crystal & space group & system & theory & E_f [eV atom⁻¹] & experimental value \\
\hline
Nb₆IrAu & No. 200 & - & DFT (r2SCAN) & -0.31 & - \\
BeAg₂TiS₄ & No. 121 & - & DFT (PBEsol) & -0.71 & - \\
Zn1.8Mg0.2PN3 & Cmc21 & random alloy & DFT (r2SCAN) & -0.60 & - \\
C₁₉H₁₆N₂ & No. 2 & - & r2SCAN+rVV10 & -0.03 & - \\
Cu2Al & Pnma & - & PET-OMAD-S (machine-learned potential) & -0.21 & Cu2Al (phase not stated): formation enthalpy = -16.5 kcal/mol, or -0.239 eV/atom (298 K) \\
Y4Te5 & I4/m & - & DFT (r2SCAN) & -1.65 & - \\
YBC & No. 12 & - & DFT (r2SCAN) & -0.58 & - \\
Ga₃AsTe₃ & No. 160 & - & PET-OMAD-S (machine-learned potential) & 0.05 & - \\
Ti2O3(NO3)2 & P-1 & - & r2SCAN+U+rVV10 & -1.64 & - \\
Sr₄La₂Bi₂Mg₃NiTa₄O₂₄ & No. 2 & - & DFT (r2SCAN) & -2.97 & - \\
Li₃YTe₃ & No. 148 & - & r2SCAN+rVV10 & -1.35 & - \\
Hf2Ti3Si4 & P21/c & - & DFT (r2SCAN) & -0.91 & - \\